Simulation summary

At the DFT-PBEsol level, the hexagonal BrHSSr (11$\bar{2}$0) surface in P6$_{3}$mc, No. 186 (11.7 Å thin film) shows a CBM depth below vacuum of 2.14 eV.
According to DFT-HSE06, the (01-12) surface of Mn3CrO6 in R-3 (ending in O over O and Mn, from the bulk band edges) has a CBM depth below vacuum of 4.25 eV.
According to DFT-HSE06, the monoclinic CrFeO$_{6}$Y$_{2}$ (10$\bar{1}$) surface in P2$_{1}$/c, No. 14 (terminated by O over 2 O and Y, from the bulk band edges) has a CBM depth below vacuum of 2.49 eV.
According to DFT-r2SCAN, the monoclinic Ba$_{4}$C$_{4}$F$_{2}$MgN$_{8}$ (001) surface in P2$_{1}$/c, No. 14 (terminated by N over C, BaN (out of BaN$_{2}$) and BaN$_{2}$, from the bulk band edges) has a CBM depth below vacuum of 0.65 eV.
At the DFT-r2SCAN level, an ultrathin sheet of Se$_{3}$Zr (in-plane ε$_{xx}$ = ε$_{yy}$ = +1.2%) shows a CBM depth below vacuum of 4.65 eV.
According to DFT-r2SCAN, the triclinic Ag$_{3}$Cu$_{3}$P$_{2}$S$_{8}$ (010) surface in P1, No. 1 (terminated by S over Cu$_{2}$S, from the bulk band edges) has a CBM depth below vacuum of 3.99 eV.
According to DFT-HSE06, the tetragonal BiHf$_{2}$InPd$_{2}$ (001) surface in I$\bar{4}$2d, No. 122 (terminated by a half layer of Pd over Hf$_{2}$InBi, from the bulk band edges) has a CBM depth below vacuum of 3.73 eV.
At the r2SCAN+U level, the monoclinic B$_{5}$NdNiO$_{10}$ (10$\bar{1}$) surface in P2$_{1}$/c, No. 14 (terminated by O over B (out of BO), a half layer of O, O (out of BO) and O, from the bulk band edges) (remark: 4f levels left out) shows a CBM depth below vacuum of 3.92 eV.